Computed values

monoclinic NpSrRb2S4 [P2/m, monoclinic] by hybrid DFT (HSE06) → calculated direct gap E_g^dir 2.65 eV